Formula  Symmetry  Functional  Effective mass of electrons [m_0]
Sr2MgZn2Sn2P4O16  P1, triclinic  DFT-r2SCAN  0.72